Y2Ru2Zn2C [C2/m] was studied in DFT (r2SCAN), where its EFG V_zz (Y) equals -1.02 ×10²¹ V/m², its EFG asymmetry parameter η at the Y site equals 0.76, its EFG V_zz (Ru) equals -2.66 ×10²¹ V/m², its EFG asymmetry parameter η at the Ru site equals 0.82, its unsigned quadrupole coupling constant (QCC) of Ru equals 29.5 MHz and its highest-frequency Ru NQR line equals 8.05 MHz. ZrTa2Nb6 [C2/m] was studied in DFT (r2SCAN), where its EFG V_zz (Zr) equals -3.52 ×10²¹ V/m², its EFG asymmetry parameter η at the Zr site equals 0.72, its unsigned quadrupole coupling constant (QCC) of Zr equals 15.0 MHz, its highest-frequency Zr NQR line equals 4.15 MHz, its EFG V_zz (Ta) equals 6.20 ×10²¹ V/m² and its EFG asymmetry parameter η at the Ta site equals 0.43. ScCuSi [P-62m] was studied in DFT (r2SCAN), where its EFG V_zz (Sc) equals 1.96 ×10²¹ V/m², its EFG asymmetry parameter η at the Sc site equals 0.89, its unsigned quadrupole coupling constant (QCC) of Sc equals 10.4 MHz, its highest-frequency Sc NQR line equals 2.05 MHz, its EFG V_zz (Cu) equals -0.43 ×10²¹ V/m² and its EFG asymmetry parameter η at the Cu site equals 0.16. Within r²SCAN+U+rVV10, Fr2LiCrCl6 [P-3m1] is found to have an EFG V_zz (Fr) of 9.42 ×10²¹ V/m², an EFG asymmetry parameter η at the Fr site of 0.00, an EFG V_zz (Li) of 0.037 ×10²¹ V/m², an EFG asymmetry parameter η at the Li site of 0.00, an unsigned quadrupole coupling constant (QCC) of Li of 0.036 MHz and a highest-frequency Li NQR line of 0.018 MHz.